Computed values

r²SCAN predicts that potassium heptafluoroniobate (K2NbF7) [P21/c] has a volume of the conventional unit cell (Z = 4) of 622.0 Å³.
GGA-PBE gives Co2 Ga6 Ho3 [Pmmn] a conventional cell volume of 396.9 Å³ and a number of formula units Z of 2.
MS1 predicts that K1 S1 Se1 Y1 [R3m] has a unit cell volume (hexagonal axes, 12 atoms) of 335.4 Å³.
r²SCAN gives Al1 Ga1 N5 Sc3 [R3m] a cell volume V (hexagonal axes) of 390.1 Å³ and a number of formula units Z of 3.